When ZnNi9O10 (space group P-1) is calculated with r²SCAN+U shifted to the HSE06 gap, the refractive index in the long-wavelength limit is 2.18, the high-frequency dielectric constant is 4.74, the refractive index at 589 nm is 2.24, the long-wavelength Δn is 0.002, the birefringence Δn at 589 nm is 0.002 and the ν_d is 25.

When Rb₃Ce₂HoS₆ (space group #12) is calculated with r²SCAN+rVV10 shifted to the HSE06 gap, the refractive index in the long-wavelength limit is 2.00, the high-frequency dielectric constant is 3.99, the refractive index at 589 nm is 2.05, the long-wavelength Δn is 0.085, the birefringence Δn at 589 nm is 0.101 and the ν_d is 23.